DFT results

Calculations on CaIr4B4 in P42/nmc with DFT-r2SCAN yield a theoretical band gap of 0.0 eV.
With DFT-HSE06, we obtain for PbSnTe2 in R-3m a theoretical band gap of 0.7 eV.
With DFT-HSE06, we obtain for CuZnF6 in P-31c a theoretical band gap of 0.0 eV.
With PBEsol+DMFT, we obtain for MAX-phase V2GaC (+3% biaxial strain in the (0001) plane) a theoretical band gap of 0.0 eV.
With DFT-r2SCAN, we obtain for Rh3PdIn4 in R-3m a theoretical band gap of 0.0 eV.
With DFT-HSE06, we obtain for cesium tetraperoxotantalate(V) (Cs3Ta(O2)4) in I-42m a theoretical band gap of 5.3 eV.
With DFT-HSE06, we obtain for Tl2CuHgBr6 in C2/m a theoretical band gap of 1.9 eV.
Calculations on TaNbMo12 in R-3 (-0.75% biaxial strain in the (0001) plane) with DFT-HSE06 yield a theoretical band gap of 0.0 eV.
Calculations on K3Cu2Br7 in I4/mmm with r2SCAN+rVV10 yield a theoretical band gap of 0.0 eV.
Calculations on YHf2N3 in I4/mmm with DFT-r2SCAN yield a theoretical band gap of 0.0 eV.
Calculations on MgCrF5 in P212121 with DFT-HSE06 yield a theoretical band gap of 5.3 eV.
With DFT-PBEsol, we obtain for cadmium hexafluorozirconate (CdZrF6) in P-31c (-1.5% biaxial strain in the (0001) plane) a theoretical band gap of 5.8 eV.
With DFT-HSE06, we obtain for SrCa3N2F2 in R-3m a theoretical band gap of 2.7 eV.
Calculations on La17LuBi6O36 in P1 with r2SCANh yield a theoretical band gap of 3.7 eV.
With DFT-PBEsol, we obtain for NiLi8 in I4/mmm a theoretical band gap of 0.0 eV.
Calculations on Am3TaO6Cl3 in P63/m with DFT-r2SCAN yield a theoretical band gap of 0.0 eV.